First-principles data

Q: What does r²SCAN give for wurtzite-stannite Cu$_{2}$MgSiS$_{4}$?
A: The highest thickness-shear piezoelectric coupling K² is 1.8 %, the largest effective e$_{31}$ of a substrate-clamped film is 0.33 C m⁻² and the highest figure of merit for piezoelectric energy harvesting is 1.5 GPa.

Task: estimate the r²SCAN result for Ag$_{2}$CdZn$_{3}$Ga$_{2}$S$_{8}$ (P1, no. 1).
Answer: highest thickness-shear piezoelectric coupling K² 1.9 %, largest effective e$_{31}$ of a substrate-clamped film 0.29 C m⁻² and highest figure of merit for piezoelectric energy harvesting 1.0 GPa

Task: estimate the r²SCAN result for InSb(P2O7)2 (Pna21).
Answer: highest thickness-shear piezoelectric coupling K² 0.0 %, largest effective e$_{31}$ of a substrate-clamped film 0.05 C m⁻² and highest figure of merit for piezoelectric energy harvesting 0.05 GPa

Q: What does r2SCAN+U and HSE06 give for ZnNi2WO6 (R3)?
A: The highest thickness-shear piezoelectric coupling K² is 33.7 %, the largest effective e$_{31}$ of a substrate-clamped film is 2.08 C m⁻² and the highest figure of merit for piezoelectric energy harvesting is 22.2 GPa.

Task: estimate the r²SCAN result for Y$_{2}$AgBiO$_{6}$ (R3, no. 146).
Answer: highest thickness-shear piezoelectric coupling K² 3.0 %, largest effective e$_{31}$ of a substrate-clamped film 0.61 C m⁻² and highest figure of merit for piezoelectric energy harvesting 2.9 GPa

Q: What does r²SCAN give for defect chalcopyrite CdAl$_{2}$S$_{4}$ (I$\bar{4}$, no. 82)?
A: The highest thickness-shear piezoelectric coupling K² is 3.3 %, the largest effective e$_{31}$ of a substrate-clamped film is 0.27 C m⁻² and the highest figure of merit for piezoelectric energy harvesting is 1.1 GPa.

Task: estimate the r2SCAN+rVV10 and r2SCAN result for MgGaAlTe$_{2}$Se$_{2}$ (C2, no. 5).
Answer: highest thickness-shear piezoelectric coupling K² 0.8 %, largest effective e$_{31}$ of a substrate-clamped film 0.22 C m⁻² and highest figure of merit for piezoelectric energy harvesting 0.59 GPa

Q: What does r2SCAN+rVV10 and r2SCAN give for CuInSiTe4 (I-4)?
A: The highest thickness-shear piezoelectric coupling K² is 0.9 %, the largest effective e$_{31}$ of a substrate-clamped film is 0.19 C m⁻² and the highest figure of merit for piezoelectric energy harvesting is 0.35 GPa.

Q: What does r2SCAN+rVV10 and r2SCAN give for InAlTe$_{3}$ (Cc, no. 9)?
A: The highest thickness-shear piezoelectric coupling K² is 1.0 %, the largest effective e$_{31}$ of a substrate-clamped film is 0.20 C m⁻² and the highest figure of merit for piezoelectric energy harvesting is 0.37 GPa.

Task: estimate the r²SCAN result for AgCNH$_{2}$S$_{2}$ (I$\bar{4}$2d, no. 122).
Answer: highest thickness-shear piezoelectric coupling K² 0.7 %, largest effective e$_{31}$ of a substrate-clamped film 0.10 C m⁻² and highest figure of merit for piezoelectric energy harvesting 0.13 GPa

Task: estimate the r2SCAN+rVV10 and r2SCAN result for hexagonal ZnIn$_{2}$S$_{4}$ (P6$_{3}$mc, no. 186).
Answer: highest thickness-shear piezoelectric coupling K² 5.0 %, largest effective e$_{31}$ of a substrate-clamped film 0.16 C m⁻² and highest figure of merit for piezoelectric energy harvesting 0.25 GPa

Task: estimate the r²SCAN result for BaGa2GeS6 (P1).
Answer: highest thickness-shear piezoelectric coupling K² 7.1 %, largest effective e$_{31}$ of a substrate-clamped film 0.46 C m⁻² and highest figure of merit for piezoelectric energy harvesting 1.7 GPa

Task: estimate the r2SCAN and HSE06 result for MnCr$_{2}$Se$_{2}$S$_{2}$ (F$\bar{4}$3m, no. 216).
Answer: highest thickness-shear piezoelectric coupling K² 0.0 %, largest effective e$_{31}$ of a substrate-clamped film 0.02 C m⁻² and highest figure of merit for piezoelectric energy harvesting 0 GPa

Q: What does r²SCAN give for RuSbAs (Pmn21)?
A: The highest thickness-shear piezoelectric coupling K² is 0.0 %, the largest effective e$_{31}$ of a substrate-clamped film is 0.13 C m⁻² and the highest figure of merit for piezoelectric energy harvesting is 0.06 GPa.

Task: estimate the r²SCAN result for BaMo$_{2}$O$_{5}$(SeO$_{3}$)$_{2}$ (Cmc2$_{1}$, no. 36).
Answer: highest thickness-shear piezoelectric coupling K² 3.1 %, largest effective e$_{31}$ of a substrate-clamped film 0.35 C m⁻² and highest figure of merit for piezoelectric energy harvesting 0.91 GPa

Task: estimate the r²SCAN result for Ag$_{2}$ZnSiO$_{4}$ (Pc, no. 7).
Answer: highest thickness-shear piezoelectric coupling K² 13.2 %, largest effective e$_{31}$ of a substrate-clamped film 0.84 C m⁻² and highest figure of merit for piezoelectric energy harvesting 9.2 GPa

Task: estimate the r²SCAN result for Ag$_{2}$GaAlS$_{4}$ (I$\bar{4}$, no. 82).
Answer: highest thickness-shear piezoelectric coupling K² 5.7 %, largest effective e$_{31}$ of a substrate-clamped film 0.36 C m⁻² and highest figure of merit for piezoelectric energy harvesting 1.8 GPa

Task: estimate the r2SCAN+rVV10 and r2SCAN result for AgZnGaTe3 (Cm).
Answer: highest thickness-shear piezoelectric coupling K² 0.3 %, largest effective e$_{31}$ of a substrate-clamped film 0.10 C m⁻² and highest figure of merit for piezoelectric energy harvesting 0.1 GPa

Task: estimate the r²SCAN result for Sc$_{2}$TeO$_{6}$ (P321, no. 150).
Answer: highest thickness-shear piezoelectric coupling K² 0.3 %, largest effective e$_{31}$ of a substrate-clamped film 0.24 C m⁻² and highest figure of merit for piezoelectric energy harvesting 0.4 GPa